Calculated properties

formula  space group  theory  remark  result
InVO3  P-1  r²SCAN+U  the magnetic order is undecided  total magnetic moment per atom 0.40 μB per atom
MgHfZr4  P2_1/m  DFT-r2SCAN  -  shortest Zr–Zr bond length 3.08 Å; first-neighbor distance r(Hf–Zr) 3.12 Å; shortest Mg–Mg bond length 3.19 Å
Cr4GeS8  F-43m  r²SCAN shifted to the HSE06 gap  -  long-wavelength index of refraction 3.20; electronic dielectric constant 10.2; index of refraction at 589 nm 3.32; energy at which direct absorption first reaches 1 per micrometre 0.86 eV; theoretical energy difference ΔE (absorption onset minus band gap) 0.02 eV; energy at which direct absorption first reaches 10 per micrometre 1.86 eV
Sc8Co2Sn  C2/m  DFT-r2SCAN  -  density of states at the Fermi level 0.73 per eV per atom